orthorhombic intermetallic Sc₂Mg₃Fe₂ (Cmmm, no. 65) by r²SCAN => Sc 3d partial density of states at the Fermi level per eV per Sc atom 0.49, Fe 3d partial density of states at the Fermi level per eV per Fe atom 0.35
CaV₀.₇₅Rh₀.₂₅O₃ (Pnma, no. 62), random-alloy phase by r2SCAN+U => average sphere-integrated spin moment magnitude per V atom 0.54 μB
orthorhombic Cu1 Ga2 O10 Se3 (Pmna, no. 53) by r2SCAN shifted to the HSE06 gap => absorption threshold for vertical transitions at α = 1 μm⁻¹ 3.52 eV, computed absorption edge offset above Eg 0.12 eV, direct absorption coefficient at 589 nm 0.00 per μm, ideal PCE at 0.5 μm absorber thickness (direct transitions only) 1.1 %
In(101) deposited on BaO(001) (rock salt type) by r2SCAN+rVV10 with HSE06 band edges => n-type barrier height 0.94 eV
monoclinic intermetallic IrAg₂Zn₅ (C2/m, no. 12), Fe substitutional on Ir, 1 in 4 by SevenNet-l3i5 (machine-learned potential) => substitutional energy 1.20 eV
cubic V₆GaP (vanadium gallium phosphide) (Pm-3, no. 200) by r²SCAN => elastic tensor component C11 351 GPa, elastic tensor component C12 124 GPa, elastic tensor component C44 78.6 GPa
orthorhombic LiCaVO₄ (lithium calcium vanadium oxide) (Cmcm, no. 63) by r²SCAN => computed band gap 3.98 eV
monoclinic intermetallic NiRh₆Pt (C2/m, no. 12) by r²SCAN => electric field gradient (EFG) Vzz at nickel nuclei -0.74 ×10²¹ V/m², EFG asymmetry parameter η at the Ni site 0.69, magnitude of the Ni quadrupole coupling constant 2.90 MHz, highest-frequency Ni NQR line 1.56 MHz
trigonal CsLiReBr₆ (cesium lithium rhenium bromide) (P-31c, no. 163) by r2SCAN+rVV10 shifted to the HSE06 gap => static refractive index n(0) 1.87, high-frequency relative permittivity 3.50, refractive index n (λ = 589 nm) 1.95, birefringence in the long-wavelength limit 0.019, birefringence at 589 nm 0.040, Abbe value 13
monoclinic Ce₂NiF₁₀·8H₂O (P2₁/c, no. 14) by r2SCAN+U+rVV10 => VBM offset between the two spin channels 0.06 eV, fully spin-polarised energy range at the bottom of the conduction band 0.00 eV
In7GaP8 (F-43m) by GW (G0W0@r2SCAN) => Z_VBM 0.76, quasi-particle pole strength at the conduction band bottom 0.78, computed energy gap including spin-orbit interaction 1.43 eV
trigonal NaLiTa₂S₄ (sodium lithium tantalum sulfide) (P-3m1, no. 164), -1% biaxial strain in the (0001) plane by mBEEF => computed Eg^dir 1.773 eV
monoclinic La₆Pt₂AuN (lanthanum platinum gold nitride) (P2₁/c, no. 14) by r²SCAN => Fermi-level density of states 0.82 per eV per atom
YScO3 (Pnma), electrons by r2SCAN + SOC => Seebeck coefficient S at room temperature and doping concentration 1e+18 cm⁻³ -694 μV/K, Seebeck coefficient S at room temperature and doping concentration 1e+19 cm⁻³ -497 μV/K, Seebeck coefficient S at room temperature and doping concentration 1e+20 cm⁻³ -305 μV/K, Seebeck coefficient S at room temperature and doping concentration 1e+21 cm⁻³ -156 μV/K
monoclinic intermetallic Fe₂Ni₆Ga (C2/m, no. 12) by r²SCAN => elastic tensor component C44 125 GPa, elastic tensor component C55 71.2 GPa, elastic tensor component C66 126 GPa, elastic tensor component C15 36.9 GPa, elastic tensor component C25 -11.0 GPa, elastic tensor component C35 -35.5 GPa
cubic BiRhSe (bismuth rhodium selenide) (P2₁3, no. 198), O substitutional on Se, in the growth that favours it most by r2SCAN with HSE06 band edges => defect formation energy of the 0 charge state for EF at the valence band edge 1.53 eV
hexagonal Fr1 K1 Po2 (P-6m2, no. 187) by r2SCAN+rVV10 => average atomic basin volume of francium from Bader analysis 48.1 Å³, average atomic basin volume of potassium from Bader analysis 25.7 Å³, average atomic basin volume of polonium from Bader analysis 61.8 Å³
orthorhombic chlorogermane (Cmc2₁, no. 36), at 1 GPa by MS0 => me* 0.56 m_e
CaCo2BP (I4mm) by r²SCAN => lightness (L*) 77, a* -6, b* value 15, metric chroma C*ab 17
monoclinic Ba₂Cu₂FeO₆ (barium copper iron oxide) (C2/m, no. 12) by r2SCAN+U => magnitude of the Cu quadrupole coupling constant 20.9 MHz, highest-frequency Cu NQR line 12.0 MHz, electric field gradient (EFG) Vzz at iron nuclei -1.32 ×10²¹ V/m², EFG asymmetry parameter η at the Fe site 0.24
monoclinic Ge1 O5 Pb3 (P2₁, no. 4), Ge self-interstitial, in the growth that favours it most by r2SCAN with HSE06 band edges (remark: further charges may be stable) => defect formation energy of the +4 charge state for EF at the valence band edge -4.36 eV, defect formation energy of the +3 charge state for EF at the valence band edge -2.43 eV, defect formation energy of the +2 charge state for EF at the valence band edge -1.38 eV, defect formation energy of the +1 charge state for EF at the valence band edge 1.28 eV, defect formation energy of the 0 charge state for EF at the valence band edge 3.38 eV
KLuBeS3 (Cmcm) by r²SCAN => ΔHf -1.79 eV/atom
tetragonal intermetallic PdCu₅Au₄ (P4/mmm, no. 123) by r²SCAN => lightness (L*) 84, a* 1, b* value 9, metric chroma C*ab 9
orthorhombic trinickel silicide (Pmmn, no. 59) by r²SCAN => ε2 at 3 eV excluding the intraband (Drude) term 8.6, ε2 at 5 eV excluding the intraband (Drude) term 8.7